Calculated properties

We ran r²SCAN on LaPd5InP2 [P4/mmm] and found that its volume-normalised absorption cross-section of a small spherical particle in water over 400–700 nm is 21 μm²/μm³ and its volume-normalised absorption cross-section of a small spherical particle in water over 700–1350 nm is 5.7 μm²/μm³. When Sc5Al2Sb [I4/mcm] is calculated with r²SCAN, the volume-normalised absorption cross-section of a small spherical particle in water over 400–700 nm is 21 μm²/μm³ and the volume-normalised absorption cross-section of a small spherical particle in water over 700–1350 nm is 5.6 μm²/μm³. We ran r²SCAN on ScTiSnC [P-3m1] and found that its volume-normalised absorption cross-section of a small spherical particle in water over 400–700 nm is 14 μm²/μm³ and its volume-normalised absorption cross-section of a small spherical particle in water over 700–1350 nm is 4.5 μm²/μm³. When La2Pd9In [Cmmm] is calculated with r²SCAN, the volume-normalised absorption cross-section of a small spherical particle in water over 400–700 nm is 17 μm²/μm³ and the volume-normalised absorption cross-section of a small spherical particle in water over 700–1350 nm is 4.3 μm²/μm³.